First-principles data

TlLaGa₄I₈ (thallium lanthanum gallium iodide) in I4̄, no. 82 was studied in r2SCAN+rVV10, where its density ρ equals 5.39 g/cm^3, its E_compound − E_competing phases equals 101 meV per atom and its atomization energy per atom equals 2.91 eV per atom. Within r2SCAN+rVV10, Sr₂ScVO₆ (strontium scandium vanadium oxide) in Fm3̄m, no. 225 is found to have a density ρ of 5.03 g/cm^3, an E_compound − E_competing phases of 52 meV per atom and an atomization energy per atom of 6.31 eV per atom. Within r²SCAN, La₃Al₅O₁₂ garnet is found to have a density ρ of 5.18 g/cm^3, an E_compound − E_competing phases of 70 meV per atom and an atomization energy per atom of 6.66 eV per atom. amorphous Hf58Ti21Si11Y10 oxide was studied in r2SCAN+rVV10 (remark: a learned potential made the glass), where its density ρ equals 7.18 g/cm^3. Nb6AlBi in P4/mmm was studied in GGA-PBEsol, where its density ρ equals 8.61 g/cm^3 and its N(E_F) equals 0.67 per eV per atom. ordered Ni₃Ge₀.₅Si₀.₅ in P4/mmm, no. 123 was studied in r²SCAN, where its density ρ equals 8.78 g/cm^3, its E_compound − E_competing phases equals 0 meV per atom, its atomization energy per atom equals 4.90 eV per atom and its N(E_F) equals 0.52 per eV per atom. Within rev-vdW-DF2, CsBi(CO₃)₂ in P1̄, no. 2 is found to have a density ρ of 5.19 g/cm^3 and an E_compound − E_competing phases of -34 meV per atom. Within GGA-PBEsol, Hf₄Sn₂CN in P3̄m1, no. 164 is found to have a density ρ of 12.21 g/cm^3, an E_compound − E_competing phases of 14 meV per atom and a N(E_F) of 0.35 per eV per atom.